First-principles data

GGA-PBEsol predicts that MgLa2 (I4/mmm) has a computed VBM–CBM gap of 0.00 eV.
HSE06@PBE predicts that a (110)-oriented surface of SiCO4 (C2221) (13.3 Å film) has a computed VBM–CBM gap of 5.16 eV.